First-principles data

Compound & Symmetry & System & Method & Remark & Result \\
\hline
Sr5Ti2N6 & C2/c & Tm on Sr's site, site 8f at 0.16 0.38 0.72, in the growth that favours it most & r²SCAN with HSE06 band edges & further charges may be stable & charge-state +1 formation energy (EF at the VB maximum) -0.83 eV; charge-state 0 formation energy (EF at the VB maximum) 1.39 eV \\
YSbS3 & P21/m & yttrium vacancy, Δμ at the growth limit of lowest defect ΔHf & r²SCAN+rVV10 with HSE06 band edges & further charges may be stable & charge-state +3 formation energy (EF at the VB maximum) 1.30 eV; charge-state +2 formation energy (EF at the VB maximum) 1.48 eV; charge-state +1 formation energy (EF at the VB maximum) 1.60 eV; charge-state -1 formation energy (EF at the VB maximum) 2.22 eV; charge-state -3 formation energy (EF at the VB maximum) 2.94 eV \\
BaSi7P10 & P1 & substitutional manganese on the silicon site, under growth conditions most conducive to the defect, on the 1a site at (0.41, 0.3, 0.74) & r²SCAN with HSE06 band edges & further charges may be stable & charge-state 0 formation energy (EF at the VB maximum) 1.58 eV; charge-state -1 formation energy (EF at the VB maximum) 1.88 eV; charge-state -2 formation energy (EF at the VB maximum) 3.18 eV \\
chalcopyrite CuBS2 & - & substitutional chromium on the copper site, Δμ at the growth limit of lowest defect ΔHf & r²SCAN with HSE06 band edges & - & charge-state +1 formation energy (EF at the VB maximum) 0.98 eV; charge-state 0 formation energy (EF at the VB maximum) 2.23 eV; charge-state -2 formation energy (EF at the VB maximum) 8.13 eV \\
GaAl3N4 & Pm & N on Al's site, site 1b at 1.0 0.5 0.5, in the growth that favours it most & r²SCAN with HSE06 band edges & - & charge-state +2 formation energy (EF at the VB maximum) 5.61 eV; charge-state +1 formation energy (EF at the VB maximum) 6.75 eV; charge-state 0 formation energy (EF at the VB maximum) 8.98 eV; charge-state -1 formation energy (EF at the VB maximum) 11.75 eV; charge-state -3 formation energy (EF at the VB maximum) 19.36 eV; charge-state -4 formation energy (EF at the VB maximum) 24.65 eV \\
Mg2CdS3 & Fdd2 & magnesium vacancy, under growth conditions most conducive to the defect, on the 8a site at (0, 0, 0) & r²SCAN with HSE06 band edges & further charges may be stable & charge-state +4 formation energy (EF at the VB maximum) 0.18 eV; charge-state +3 formation energy (EF at the VB maximum) 0.41 eV; charge-state +2 formation energy (EF at the VB maximum) 0.59 eV; charge-state +1 formation energy (EF at the VB maximum) 2.01 eV; charge-state 0 formation energy (EF at the VB maximum) 2.86 eV; charge-state -1 formation energy (EF at the VB maximum) 3.98 eV \\
CuGa3As2Te2 & P-4m2 & substitutional fluorine on the tellurium site, Δμ at the growth limit of lowest defect ΔHf & r²SCAN+rVV10 with HSE06 band edges & further charges may be stable & charge-state +1 formation energy (EF at the VB maximum) 1.62 eV; charge-state -1 formation energy (EF at the VB maximum) 2.81 eV; charge-state -2 formation energy (EF at the VB maximum) 3.82 eV; charge-state -3 formation energy (EF at the VB maximum) 5.02 eV \\
AgIn3P2Se2 & P-4m2 & selenium antisite on the phosphorus site, Δμ at the growth limit of lowest defect ΔHf & r²SCAN+rVV10 with HSE06 band edges & - & charge-state +1 formation energy (EF at the VB maximum) -0.44 eV; charge-state 0 formation energy (EF at the VB maximum) 0.49 eV \\
BaSm2PtO5 & P4/mbm & interstitial hydrogen, Δμ at the growth limit of lowest defect ΔHf & r²SCAN with HSE06 band edges & further charges may be stable & charge-state -1 formation energy (EF at the VB maximum) 4.99 eV \\
BaCa2(CO3)2F2 & Cmcm & F vacancy, in the growth that favours it most & r²SCAN with HSE06 band edges & further charges may be stable & charge-state +1 formation energy (EF at the VB maximum) -2.90 eV; charge-state 0 formation energy (EF at the VB maximum) 2.34 eV; charge-state -1 formation energy (EF at the VB maximum) 8.90 eV \\
Zn2TeSe & P3m1 & tellurium antisite on the zinc site, Wyckoff position 1b at (1/3, 2/3, 0.47), growth conditions that minimize the defect formation energy & r²SCAN+rVV10 with HSE06 band edges & - & charge-state +2 formation energy (EF at the VB maximum) 1.63 eV; charge-state +1 formation energy (EF at the VB maximum) 1.79 eV; charge-state 0 formation energy (EF at the VB maximum) 2.37 eV; charge-state -1 formation energy (EF at the VB maximum) 3.37 eV; charge-state -2 formation energy (EF at the VB maximum) 4.51 eV \\
low-temperature GeS2 & Fdd2 & interstitial hydrogen, Δμ at the growth limit of lowest defect ΔHf & r²SCAN+rVV10 with HSE06 band edges & - & charge-state +1 formation energy (EF at the VB maximum) -0.55 eV; charge-state 0 formation energy (EF at the VB maximum) 1.93 eV; charge-state -1 formation energy (EF at the VB maximum) 3.79 eV \\
orthorhombic FeS2 & - & interstitial hydrogen, Δμ at the growth limit of lowest defect ΔHf & r²SCAN with HSE06 band edges & - & charge-state +1 formation energy (EF at the VB maximum) 1.22 eV; charge-state 0 formation energy (EF at the VB maximum) 2.79 eV; charge-state -1 formation energy (EF at the VB maximum) 3.98 eV \\
beta-Si3N4 & P63/m & Ir on Si's site, in the growth that favours it most & r²SCAN with HSE06 band edges & - & charge-state +2 formation energy (EF at the VB maximum) 4.61 eV; charge-state +1 formation energy (EF at the VB maximum) 4.71 eV; charge-state 0 formation energy (EF at the VB maximum) 6.50 eV; charge-state -1 formation energy (EF at the VB maximum) 9.41 eV; charge-state -2 formation energy (EF at the VB maximum) 13.46 eV; charge-state -3 formation energy (EF at the VB maximum) 17.81 eV \\
SrLaAsSe & R3m & strontium vacancy, Δμ at the growth limit of lowest defect ΔHf & r²SCAN+rVV10 with HSE06 band edges & - & charge-state -2 formation energy (EF at the VB maximum) 3.87 eV \\
C7H6Cl2N4 & P21/c & substitutional fluorine on the chlorine site, 4e (0.39, 0.1, 0.78), μi from equilibrium with the host's decomposition phases & r²SCAN+rVV10 with HSE06 band edges & - & charge-state 0 formation energy (EF at the VB maximum) 0.43 eV \\